Calculated properties

According to r2SCAN+rVV10, Al2SbP [I-42d, No. 122] has a heat capacity at constant volume (50 K) of 20.0 J/(mol K), a heat capacity at constant volume (100 K) of 43.6 J/(mol K), a heat capacity at constant volume (200 K) of 74.4 J/(mol K), a heat capacity at constant volume (298 K) of 86.4 J/(mol K), a heat capacity at constant volume (600 K) of 96.0 J/(mol K) and a heat capacity at constant volume (1000 K) of 98.4 J/(mol K). At the r2SCAN meta-GGA level, TiWP [P-62m] shows an E_hull of 55 meV atom⁻¹, a cohesive energy of the solid of 6.17 eV atom⁻¹, a D(EF) of 0.33 per eV per atom, a γ_band of 2.31 mJ/(mol K²), a density of 10.18 g/cm³ and a heat of formation with spin-orbit effects included of -0.805 eV atom⁻¹. At the r2SCAN+rVV10 level, Hg3MgSe4 [I-42m, No. 121] shows a phonon entropy at 50 K of 96.8 J/(mol K), a phonon entropy at 100 K of 181.6 J/(mol K), a phonon entropy at 200 K of 297.6 J/(mol K), a phonon entropy at 298 K of 372.8 J/(mol K), a phonon entropy at 600 K of 509.6 J/(mol K) and a phonon entropy at 1000 K of 610.4 J/(mol K). At the PET-OMAD-S (machine-learned potential) level, Al2In2PAs3 [P-4m2, No. 115] shows a lowest zone-center optical phonon frequency (negative if imaginary) of 54.28 1/cm, an isotropically averaged linear thermal expansion coefficient (TEC) at 300 K of 3.596 10⁻⁶/K, a Grüneisen parameter at 300 K of 0.444, a heat capacity Cp at 300 K of 182.16 J/(mol K) and a standard entropy at 298.15 K of 257.12 J/(mol K). According to r2SCAN meta-GGA, TaN [P-62m] has a phonon entropy at 50 K of 1.6 J/(mol K), a phonon entropy at 100 K of 8.6 J/(mol K), a phonon entropy at 200 K of 23.4 J/(mol K), a phonon entropy at 298 K of 36.0 J/(mol K), a phonon entropy at 600 K of 64.8 J/(mol K) and a phonon entropy at 1000 K of 88.8 J/(mol K). In experiments on TaN (phase not stated), the standard entropy is 41.8 J/(mol K) (single crystal, 298 K). At the PET-OMAD-S (machine-learned potential) level, orthorhombic calcium fluoride (CaF2) shows a lowest zone-center optical phonon frequency (negative if imaginary) of 83.58 1/cm, an isotropically averaged linear thermal expansion coefficient (TEC) at 300 K of 20.35 10⁻⁶/K, a Grüneisen parameter at 300 K of 1.545, a heat capacity Cp at 300 K of 67.68 J/(mol K) and a standard entropy at 298.15 K of 72.96 J/(mol K). In experiments on CaF2 (Fm-3m), the linear thermal expansion coefficient is 19 10⁻⁶/K (293 K) and the Grüneisen parameter is 1.74 (from thermal expansion, bulk modulus and specific heat, thermoelastic data). In experiments on CaF2 (fluorite, Fm-3m), the heat capacity is 67.03 J/(mol K) (298 K) and the standard entropy is 68.87 J/(mol K) (298 K). According to PET-OMAD-S (machine-learned potential), ZrSe [P4/nmm, No. 129] has a lowest zone-center optical phonon frequency (negative if imaginary) of 75.04 1/cm, an isotropically averaged linear thermal expansion coefficient (TEC) at 300 K of 16.68 10⁻⁶/K, a Grüneisen parameter at 300 K of 1.563, a heat capacity Cp at 300 K of 48.60 J/(mol K) and a standard entropy at 298.15 K of 69.28 J/(mol K). At the r2SCAN meta-GGA level, SnGaGe2 [I-42d, No. 122] shows an E_hull of 91 meV atom⁻¹, a cohesive energy of the solid of 3.37 eV atom⁻¹, a D(EF) of 0.48 per eV per atom, a γ_band of 4.52 mJ/(mol K²), a density of 5.37 g/cm³ and a heat of formation with spin-orbit effects included of 0.090 eV atom⁻¹. At the r2SCAN meta-GGA level, Al4CuNi5 [P4/mmm, No. 123] shows an E_hull of 18 meV atom⁻¹, a cohesive energy of the solid of 4.70 eV atom⁻¹, a D(EF) of 0.40 per eV per atom, a γ_band of 9.5 mJ/(mol K²) and a density of 6.69 g/cm³. According to r2SCAN meta-GGA, Ti3HfP [Pnma, No. 62] has an E_hull of 70 meV atom⁻¹, a cohesive energy of the solid of 5.44 eV atom⁻¹, a D(EF) of 0.78 per eV per atom, a γ_band of 9.20 mJ/(mol K²), a density of 6.89 g/cm³ and a heat of formation with spin-orbit effects included of -0.684 eV atom⁻¹. According to r2SCAN meta-GGA, Be3LaP3 [Pnma, No. 62] has an E_hull of 0.0 meV atom⁻¹, a cohesive energy of the solid of 4.43 eV atom⁻¹, a D(EF) of 0.017 per eV per atom, a γ_band of 0.28 mJ/(mol K²) and a density of 3.75 g/cm³. At the r2SCAN+rVV10 level, GaCuSr2 [R3m, No. 160] shows an E_hull of 22 meV atom⁻¹, a cohesive energy of the solid of 3.02 eV atom⁻¹, a D(EF) of 0.57 per eV per atom, a γ_band of 5.40 mJ/(mol K²) and a density of 3.92 g/cm³.